Simulation summary

r²SCAN+D3(BJ) predicts that C4Cl3CoO4Ge (space group R3, No. 146) (remark: without LO-TO splitting) has a maximum zone-center phonon frequency (no LO-TO splitting) of 2170 1/cm. r²SCAN+U gives BaMn2O(PO4)2 (space group C2) (remark: without LO-TO splitting) a maximum zone-center phonon frequency (no LO-TO splitting) of 1133 1/cm.